Compound & Symmetry & System & Theory & Result \\
\hline
MgSi$_{2}$B$_{6}$ & R3m & - & DFT-r2SCAN & calculated density 2.09 g/cc; energy relative to competing phases 161 meV per atom; crystal binding energy relative to isolated atoms 5.32 eV per atom \\
magnesium scandium niobium oxide Mg$_{2}$ScNbO$_{6}$ & R3 & evaluated at temperature T = 600 K & DFT-r2SCAN & median mean free path Λ of thermal energy carriers 20 nm; median group speed of heat-conducting phonon modes 4.3 km/s; median relaxation time of heat-carrying phonons 3.8 ps \\
Y$_{5.333}$Sc$_{0.667}$WO$_{12}$ & R-3 & configurationally random alloy & DFT-HSE06 & calculated band gap in the presence of spin-orbit coupling 4.49 eV \\
yttrium palladium platinum germanide YPdPt$_{2}$Ge$_{2}$ & P-3m1 & - & DFT-r2SCAN & shortest Pt–Ge bond length 2.47 Å; shortest Pd–Ge bond length 2.80 Å; shortest Y–Pt bond length 3.14 Å \\
Cs$_{5}$KAsI$_{3}$ & Amm2 & - & DFT-r2SCAN & atomic volume 59 Å³/atom \\
MnCoPd$_{2}$Ni$_{8}$ intermetallic & P-1 & (001)-plane biaxial strain: +2.4% & DFT-PBEsol & atomic volume 12 Å³/atom \\
Ag$_{2}$MgGeTe$_{4}$ & I-4 & - & DFT-HSE06 & calculated min. direct gap 1.09 eV \\
Ag$_{2}$ZnSiO$_{4}$ & Pc & - & DFT-r2SCAN & minimum distance from Si to its nearest neighbors 1.634 Å; largest Si–ligand distance in the first coordination shell 1.643 Å \\
silver tantalum sulfide Ag$_{3}$TaS$_{4}$ & P-43m & - & r2SCAN and r2SCAN+rVV10 & clamped-ion dielectric permittivity ε(∞) 4.56; lattice contribution to the static dielectric constant 0.35; n 2.13; optical birefringence 0.000; below-gap reflectance 0.131; high-frequency polarizability α$_{∞}$ 28.2 Å³ per formula unit \\
barium protactinium fluoride Ba$_{3}$PaF$_{10}$ & Cmcm & - & DFT-r2SCAN & energy above the convex hull 0.0 meV per atom; crystal binding energy relative to isolated atoms 5.72 eV per atom; calculated density 5.84 g/cc; ΔE$_{f}$ with SOC -4.197 eV per atom \\
cesium mercury palladium chloride Cs$_{2}$HgPdCl$_{6}$ & I4/mmm & - & r2SCAN+rVV10 shifted to the HSE06 gap & refractive index at 589 nm (E ⊥ c) 2.23; index of refraction along c at a wavelength of 589 nm 2.70 \\
In$_{6}$GaSn$_{2}$ intermetallic & C2/m & - & DFT-r2SCAN & DOS at the Fermi level 0.39 per eV per atom \\
manganese titanium nitride MnTiN$_{2}$ & Pnma & - & DFT-r2SCAN & Mn 3d projected DOS at the Fermi level (states/eV per Mn atom) 0.36; Ti 3d projected DOS at the Fermi level (states/eV per Ti atom) 0.45; N 2p projected DOS at the Fermi level (states/eV per N atom) 0.086 \\
tantalum niobium carbide Ta$_{2}$Nb$_{2}$C$_{3}$ & C2/m & - & PET-MAD-S 1.6 (machine-learned potential) & min. optical phonon freq. at Γ (imag. as negative) 121.3 cm^-1 \\
FrUBr6 & R-3m & - & r2SCAN+U & energy above the convex hull 0.0 meV per atom; calculated density 4.54 g/cc \\
GdScO3 & Imma & - & DFT-r2SCAN & occupation n_5d per Gd atom 1.2; barycentre of the filled part of the Gd 5d band referenced to the valence band edge E$_{v}$ -2.52 eV; occupation n_4f per Gd atom 7.1; barycentre of the filled part of the Gd 4f band referenced to the valence band edge E$_{v}$ -2.76 eV; occupation n_3d per Sc atom 1.2; barycentre of the filled part of the Sc 3d band referenced to the valence band edge E$_{v}$ -2.58 eV \\
orthorhombic SiS$_{2}$ & Ibam & C incorporated on the S sublattice, 1 of 24 replaced & DFT (LDA) & M$_{tot}$ per cell 2 μ_B; maximum spin magnetic moment on a single atom 1.539 μ_B \\
SrIn$_{6}$Sn$_{2}$ intermetallic & P-3m1 & - & DFT-r2SCAN & reflectance at 450 nm 81 %; reflectance at 550 nm 83 %; reflectance at 633 nm 82 %; reflectance at 650 nm 82 % \\
Fe$_{3}$Co$_{2}$ intermetallic & R-3m & - & DFT-r2SCAN & free-carrier plasma frequency 6.89 eV; square root of the mean-square Fermi velocity 6.99 ×10⁵ m/s; product of resistivity and mean free path 8.84 ×10⁻¹⁶ Ω m²; lowest free-carrier plasma energy 6.84 eV; largest intraband plasma frequency 6.99 eV; product of bulk resistivity and mean free path (ρ$_{0λ}$) along the optimal axis 8.19 ×10⁻¹⁶ Ω m² \\
BaSrNi$_{2}$ intermetallic & Amm2 & - & DFT-r2SCAN & ρλ along the worst axis 43.8 ×10⁻¹⁶ Ω m² \\
Ag$_{2}$InGaTe$_{2}$Se$_{2}$ & C2 & - & DFT-r2SCAN & formation energy per atom -0.4 eV per atom \\
lanthanum palladium silver arsenide La$_{2}$Pd$_{3}$AgAs$_{4}$ & P-4m2 & - & DFT-r2SCAN & interband part of Im ε(ω) at a photon energy of 3 eV 12; interband part of Im ε(ω) at a photon energy of 5 eV 7.1 \\
SrAu$_{2}$ZnSn intermetallic & I-4m2 & - & DFT-r2SCAN & atomic volume 23 Å³/atom \\
AuAsO4 & I-4 & (100) surface, 6.0 Å film & DFT-HSE06 & surface formation energy 0.4 J m⁻² \\
yttrium tin sulfide Y$_{2}$SnS & R3m & - & DFT-r2SCAN & interband part of Im ε(ω) at a photon energy of 0.5 eV 35; interband part of Im ε(ω) at a photon energy of 0.75 eV 21; interband part of Im ε(ω) at a photon energy of 1 eV 22; interband part of Im ε(ω) at a photon energy of 1.25 eV 26; interband part of Im ε(ω) at a photon energy of 1.5 eV 21; interband part of Im ε(ω) at a photon energy of 2 eV 18 \\
rock-salt NbC & Fm-3m & N substituting for C, 6.25% N & DFT-PBEsol & a 4.445 Å; avg. dopant–NN distance (6 neighbors) 2.283 Å; volumetric strain based on volume per atom -0.174 % \\
HfVS2Te2 & P-3m1 & - & r2SCAN+rVV10 & formation energy per atom -0.9 eV per atom \\
L21 TiNi$_{2}$In & - & - & DFT-PBEsol & min. optical phonon freq. at Γ (imag. as negative) 115.8 cm^-1 \\
tetragonal KN3 & I4/mcm & - & DFT-HSE06 & calculated min. direct gap 5.53 eV; calculated band gap in the presence of spin-orbit coupling 5.53 eV \\
Ni$_{12}$CuSn$_{3}$ intermetallic & P4/mmm & - & DFT-r2SCAN & spontaneous magnetization 0.18 T; spin polarization at the Fermi level -64 % \\
silver niobium vanadium sulfide Ag$_{15}$Nb$_{2}$V$_{3}$S$_{20}$ & P-42m & - & DFT-HSE06 & calculated VBM–CBM gap 1.8 eV \\
sapphire (Al$_{2}$O$_{3}$) & - & complex of Ge incorporated on the Al sublattice and an interstitial H atom & PBE0 & association energy (($\mathrm{Ge_{Al}}$–$\mathrm{H_{i}}$)$^{2+}$ formed from $\mathrm{Ge_{Al}}^{+}$ + $\mathrm{H_{i}}^{+}$, energy released on pairing) -0.42 eV; association energy (($\mathrm{Ge_{Al}}$–$\mathrm{H_{i}}$)$^{0}$ formed from $\mathrm{Ge_{Al}}^{+}$ + $\mathrm{H_{i}}^{-}$, energy released on pairing) 1.40 eV; association energy (($\mathrm{Ge_{Al}}$–$\mathrm{H_{i}}$)$^{-}$ formed from $\mathrm{Ge_{Al}}^{0}$ + $\mathrm{H_{i}}^{-}$, energy released on pairing) 1.54 eV; association energy (($\mathrm{Ge_{Al}}$–$\mathrm{H_{i}}$)$^{2-}$ formed from $\mathrm{Ge_{Al}}^{-}$ + $\mathrm{H_{i}}^{-}$, energy released on pairing) 0.78 eV \\